* Ti-Ni-Ir-Al compound TiNi<sub>4</sub>IrAl<sub>2</sub> in I4/mmm, tetragonal, partner: Cu(001), face: (0 0 1): DFT (r2SCAN) work of adhesion to Cu(001) by r2SCAN 4.30 J/m², wetting ratio with Cu(001) by r2SCAN 1.23
* L10 TiGa in P4/mmm, tetragonal: DFT (r2SCAN) work of adhesion to Cu(001) by r2SCAN 2.51 J/m², energy of the interface with Cu(001) by r2SCAN 0.82 J/m², wetting ratio with Cu(001) by r2SCAN 0.72